Simulation summary

With PET-OMat-S (machine-learned potential), we obtain for fluorite-type NbH₂ (Fm3̄m) (uniaxially strained by -1.2% along [001]) a lowest Γ-point phonon frequency excluding acoustic modes (imaginary reported as negative) of 1078 1/cm.
Calculations on InAl₂PAs₂ (Imm2) with DFT-PBE yield a lowest Γ-point phonon frequency excluding acoustic modes (imaginary reported as negative) of 76.55 1/cm.
Calculations on WTaCuAl₅ (P4/mmm) with EAM (force field) yield a lowest Γ-point phonon frequency excluding acoustic modes (imaginary reported as negative) of 69.14 1/cm.
Calculations on CaZn₂As₂ (P3̄m1) with DFT-PBEsol yield a lowest Γ-point phonon frequency excluding acoustic modes (imaginary reported as negative) of 66.64 1/cm, an average lattice thermal conductivity at 300 K of 4.590 W m-1 K-1, an in-plane (⊥ c) lattice thermal conductivity at 300 K of 5.349 W m-1 K-1, a c-axis phonon thermal conductivity κ_ph at T = 300 K of 3.070 W m-1 K-1 and a Tr(κ_L)/3 at 300 K with zero isotopic mass variance of 4.636 W m-1 K-1.